Simulation summary

When PtSbAs (P21/c, monoclinic) is calculated with r2SCAN, the density of states within about 0.4 eV of the Fermi energy is 0.177 states/eV per atom.

We ran PBEsol on Sn8PtIr3 (Pm-3m, cubic) (remark: doubtful) and found that its density of states within about 0.4 eV of the Fermi energy is 0.351 states/eV per atom.

We ran mBEEF on In11CdSc2Y2 (Cm, monoclinic) (pair in the far arrangement) and found that its density of states within about 0.4 eV of the Fermi energy is 0.409 states/eV per atom.

We ran r2SCAN on Ti2V4MoWC4 (Cm) and found that its density of states within about 0.4 eV of the Fermi energy is 0.490 states/eV per atom.

We ran LDA on Pt5Nb (P2/m, monoclinic) and found that its density of states within about 0.4 eV of the Fermi energy is 0.793 states/eV per atom.

When a Sr substitutional on Ba (SrBa) in AuMgBa (P-6m2, hexagonal) (1 out of 8) is calculated with optB88-vdW, the density of states within about 0.4 eV of the Fermi energy is 0.690 states/eV per atom.

We ran LDA on Ge6PbTe8 (R-3) and found that its density of states within about 0.4 eV of the Fermi energy is 0.395 states/eV per atom.

We ran HSE06 on Al3Cu6NbTi2 (P4/mmm, tetragonal) and found that its density of states within about 0.4 eV of the Fermi energy is 0.386 states/eV per atom, its spin polarization around the Fermi energy is 4.34 % and its highest spin moment of any atom is 0.866 μ_B.

When a Li substitutional on Ga (LiGa) in GaCu7Si2 (I4/mmm, tetragonal) (1 out of 5) is calculated with HSE06, the density of states within about 0.4 eV of the Fermi energy is 0.238 states/eV per atom.

When a neutral Zn vacancy (VZn) in ZnMg3Ba4 (P4/mmm, tetragonal) (32 atoms per supercell) is calculated with BEEF-vdW, the density of states within about 0.4 eV of the Fermi energy is 1.020 states/eV per atom.

We ran WC on Ti2NbV2Fe (C2/m) and found that its density of states within about 0.4 eV of the Fermi energy is 1.020 states/eV per atom.

When BaLaZn4 (P6/mmm) is calculated with LDA, the density of states within about 0.4 eV of the Fermi energy is 0.805 states/eV per atom.

When Sn2Ni5MnN2 (I4/mmm, tetragonal) is calculated with HSE06, the density of states within about 0.4 eV of the Fermi energy is 0.272 states/eV per atom, the spin polarization around the Fermi energy is 23.73 % and the highest spin moment of any atom is 3.458 μ_B.

We ran r2SCAN on a vanadium substitutional on Zr (site 2 of 3) in Zr3Hf5C8 (P3m1, trigonal) (1 out of 9) and found that its density of states within about 0.4 eV of the Fermi energy is 0.230 states/eV per atom.

We ran PBEsol on Ni3La3Ge2 (Cmcm, orthorhombic) and found that its density of states within about 0.4 eV of the Fermi energy is 0.815 states/eV per atom, its G_VRH is 17.10 GPa, its polycrystalline Young's modulus (Hill) is 47.45 GPa, its VRH Poisson's ratio is 0.388, its longitudinal wave velocity of the polycrystalline aggregate is 3.599 km s⁻¹ and its transverse acoustic velocity v_T in polycrystalline form is 1.541 km s⁻¹.

We ran HSE06 on a Pd substitutional on Al (PdAl) in AlZr3C2 MAX phase (1 out of 6) and found that its density of states within about 0.4 eV of the Fermi energy is 0.257 states/eV per atom.

We ran HSE06 on a neutral O vacancy (VO) (4-fold site) in Cu2RuO5 (C2/m, monoclinic) (32 atoms per supercell) and found that its density of states within about 0.4 eV of the Fermi energy is 0.335 states/eV per atom.

We ran AM05 on Zr2CO (P4/mmm, tetragonal) and found that its density of states within about 0.4 eV of the Fermi energy is 0.350 states/eV per atom and its frequency of the highest optical mode at Γ in the computed cell is 554.8 cm⁻¹.

We ran r2SCAN on Ca2YLuCo4Ge4 (C2/m) and found that its density of states within about 0.4 eV of the Fermi energy is 0.755 states/eV per atom and its frequency of the highest optical mode at Γ in the computed cell is 253.4 cm⁻¹.

We ran HSE06 on W substituting for V (site 2 of 2) in Ta3NbV2C6 (P3m1) (1 in 8) (remark: doubtful: the cells may differ in a second way, such as a distortion that only some of them made, so their differences needn't come from the stated change) and found that its density of states within about 0.4 eV of the Fermi energy is 0.270 states/eV per atom.

We ran optB88-vdW on NbTaHfC2 (C2, monoclinic) and found that its density of states within about 0.4 eV of the Fermi energy is 0.341 states/eV per atom.

We ran r2SCAN on La6N4SeS (C2/m, monoclinic) and found that its density of states within about 0.4 eV of the Fermi energy is 0.250 states/eV per atom, its frequency of the highest optical mode at Γ in the computed cell is 368.3 cm⁻¹ and its excess enthalpy over a mechanical mixture of P-3m1 La3N2S and P-3m1 La3N2Se is 3.523 meV per atom.

We ran PBEsol on a neutral La-on-Au antisite defect (LaAu) (5-fold site) in Au2LaGe2 (P4/nmm, tetragonal) (30 atoms per supercell) and found that its density of states within about 0.4 eV of the Fermi energy is 0.386 states/eV per atom.

When Cd2Sn4Se5Te (P3m1) is calculated with v2-sregTM, the density of states within about 0.4 eV of the Fermi energy is 0.083 states/eV per atom.

We ran HSE03 on SnGe5Si2 (P3m1) and found that its density of states within about 0.4 eV of the Fermi energy is 0.061 states/eV per atom.

When InGa5P3Bi3 (P3m1) is calculated with PBEsol, the density of states within about 0.4 eV of the Fermi energy is 0.242 states/eV per atom.

When CoScBC (Pmm2, orthorhombic) ((2,2) superlattice) is calculated with r2SCAN, the density of states within about 0.4 eV of the Fermi energy is 0.525 states/eV per atom.

We ran PBEsol on RuCo3Zr4Si4 (P-1, triclinic) (remark: doubtful: it relaxed to a cell whose proportions differ from the given one's by over 8%) and found that its density of states within about 0.4 eV of the Fermi energy is 0.595 states/eV per atom, its G_VRH is 110.2 GPa, its polycrystalline Young's modulus (Hill) is 277.3 GPa, its frequency of the highest optical mode at Γ in the computed cell is 421.2 cm⁻¹, its excess enthalpy over a mechanical mixture of Cmcm ZrCoSi and Cmcm ZrRuSi is 1.056 meV per atom and its VRH Poisson's ratio is 0.258.

When a Cu substitutional on Zn (CuZn) in ZnYMgCa (F-43m, cubic) (1 out of 8) is calculated with r2SCAN, the density of states within about 0.4 eV of the Fermi energy is 0.667 states/eV per atom.

We ran PBEsol on a Ca substitutional on Sr (CaSr) (5-fold site) in Ga5InSr5 (P-6m2, hexagonal) (1 out of 15) and found that its density of states within about 0.4 eV of the Fermi energy is 0.551 states/eV per atom.

We ran HSE12s on Ru4VSc3 (R-3m, rhombohedral) and found that its density of states within about 0.4 eV of the Fermi energy is 0.411 states/eV per atom.

We ran r2SCAN+SOC on a Sn substitutional on Ge (SnGe) (4-fold site) in PtCa2Ge2 (C2/m, monoclinic) (1 out of 12) and found that its density of states within about 0.4 eV of the Fermi energy is 0.393 states/eV per atom.